First-principles data

HSEsol gives BeSi4O9 (C2) a cell volume V (56 atoms) of 656.9 Å³ and a volume per atom of 11.73 Å³.